Computed values

trigonal Te (No. 152) / MACE-MPA-0 (machine-learned potential) (remark: doubtful: it relaxed to a cell whose proportions differ from the given one's by over 8%) / cell volume (3 atoms) 97.85 Å³